Simulation summary

| Crystal | Symmetry | Case | Theory | Remark | Result |
|---|---|---|---|---|---|
| Fe2Sr2As2N | C2/m, No. 12 | - | r²SCAN | - | shear elastic modulus 38.8 GPa; elastic modulus (E) 96.6 GPa; Poisson's coefficient ν 0.25; ρ 5.40 g/cc; hydrostatic bulk modulus 62.6 GPa; universal anisotropic index 0.54 |
| a-Si0.63Mg0.24La0.13O0.883N0.541 | - | - | HSE | a learned potential made the glass | calculated E_gap (incl. tail states) 4.354 eV |
| AgMn2Br6 | P-31m | - | HSE | - | calculated energy gap for one spin direction 4.22 eV |
| Al2MgTe3Se | P1, No. 1 | - | r²SCAN and r²SCAN+rVV10 | signs depend on the cell's orientation | 11 component of the linear electro-optic tensor r 0.27 pm/V; 12 component of the linear electro-optic tensor r -0.17 pm/V; 21 component of the linear electro-optic tensor r 0.14 pm/V; 62 component of the linear electro-optic tensor r 0.13 pm/V; 33 component of the linear electro-optic tensor r 0.11 pm/V; 61 component of the linear electro-optic tensor r -0.08 pm/V |
| RuCo (100) surface | Pmma, No. 51 | - | RPBE | - | work function 4.78 eV |
| stannite-type SnCdCu2Se4 | - | Al_Sn, in the growth that favours it most | r²SCAN with HSE06 band edges | - | formation energy at the VBM for charge state 0 0.68 eV; formation energy at the VBM for charge state -1 0.71 eV |
| α-As2Te3 | C2/m, No. 12 | H_i, in the growth that favours it most | r²SCAN+rVV10 with HSE06 band edges | - | formation energy at the VBM for charge state -1 2.15 eV |
| double perovskite MoMgSr2O6 (101) surface | I4/m, No. 87 | top layer half a plane of Mg, then O, from the bulk band edges | r²SCAN | - | valence band maximum below the vacuum level 4.57 eV |
| Al2InNi9 | P4/mmm, No. 123 | - | r²SCAN | - | plasma frequency ωp 4.03 eV; vF,rms 3.62 ×10⁵ m/s; electrical resistivity times electron MFP 13.0 ×10⁻¹⁶ Ω m²; ωp,min 3.70 eV; Drude plasma energy (maximum over directions) 4.19 eV; best-axis ρλ 12.1 ×10⁻¹⁶ Ω m² |
| TiTaCu | P4/nmm | - | r²SCAN, from the optical spectrum | - | plasma frequency of the Drude term 5.24 eV |
| Rh2NbHf3 | P4/mmm, No. 123 | - | GGA-PBEsol | - | lowest Γ-point phonon frequency excluding acoustic modes (imaginary reported as negative) 66.53 cm-1 |
| Pt3Ge0.5Al0.5 | I4/mcm, No. 140 | randomly substituted solid solution | r²SCAN | - | E_form -0.53 eV atom⁻¹ |